Simulation summary

RhIrZn4Ge2 in P-6m2, no. 187 by r2SCAN => Vzz at the Rh nucleus -3.35 ×10²¹ V/m², EFG asymmetry parameter η at the Rh site 0.00
TlSrAlF6 in Imma by r2SCAN => Vzz at the Tl nucleus -9.25 ×10²¹ V/m², EFG asymmetry parameter η at the Tl site 0.31, Vzz at the Sr nucleus 7.94 ×10²¹ V/m², EFG asymmetry parameter η at the Sr site 0.54, unsigned quadrupole coupling constant (QCC) of Sr 58.6 MHz, highest-frequency Sr NQR line 9.52 MHz
Er2AlSi2 in Immm, no. 71 by r2SCAN => Vzz at the Al nucleus -1.70 ×10²¹ V/m², EFG asymmetry parameter η at the Al site 0.42, unsigned quadrupole coupling constant (QCC) of Al 6.02 MHz, highest-frequency Al NQR line 1.75 MHz, Vzz at the Si nucleus 3.30 ×10²¹ V/m², EFG asymmetry parameter η at the Si site 0.81
Ra2CeO4 in Pbam, no. 55 by r2SCAN => Vzz at the Ra nucleus -33.5 ×10²¹ V/m², EFG asymmetry parameter η at the Ra site 0.22, Vzz at the Ce nucleus 23.8 ×10²¹ V/m², EFG asymmetry parameter η at the Ce site 0.18